Calculated properties

compound  space group  case  functional  remark  result
Sc₃Ge₇  Cmmm  -  DFT-r2SCAN  -  high-energy cut-off of the phonon spectrum 35 meV
Sr3CdIrO6  R-3c  -  DFT-HSE06  -  max abs(m) in Ir atomic spheres 0.50 μ_B
La₂Zn₆Ge₃  P6̄2m  -  r2SCAN + SOC  The undoped crystal's own electrons and holes change the coefficient by 10 μV/K or more up to 10²⁰ per cm³ at 300 K, up to 10²⁰ at 600 K and up to 10²¹ at 900 K, and the second set's often at heavier doping and lower temperature too. Those values, of which some even have their sign reversed, hang on the overlap, and on giving electrons and holes the same relaxation time. r2SCAN can close a real gap. HSE06 gives these bands no gap  thermopower of the undoped material at 300 K assuming DOS-proportional scattering 11 μV K⁻¹; thermopower of the undoped material at 600 K assuming DOS-proportional scattering 12 μV K⁻¹; thermopower of the undoped material at 900 K assuming DOS-proportional scattering 11 μV K⁻¹
AuCu₄Si  C2/m  Cu_Au⁰, 24-atom host supercell  DFT-PBEsol  doubtful  density of electronic states g(E) within roughly 0.4 eV on either side of the Fermi level 0.350 states/eV per atom